First-principles data

HSE06 + SOC predicts that stannite-type GaZn₂CuSe₄ has a undoped conductivity over relaxation time (900 K) of 9.9e-05 ×10¹⁸ per Ω m s.

r2SCAN predicts that monoclinic Al₂Na₂TeS₃ (C2, No. 5) has a shear modulus of 15 GPa and a Young's modulus of 38 GPa.